First-principles data

Cu2Al2SeS3 (C2) was studied in r2SCAN meta-GGA, where its peak center of the strongest Raman line equals 293 cm⁻¹, its percentage share of the strongest Raman line in the spectrum's area equals 45, its Raman scattering efficiency of the most intense mode equals 950 ×10⁻⁹ per cm per sr, its combined scattering efficiency of all Raman-active modes equals 2100 ×10⁻⁹ per cm per sr and its isotropic average of the electronic dielectric tensor equals 6.23.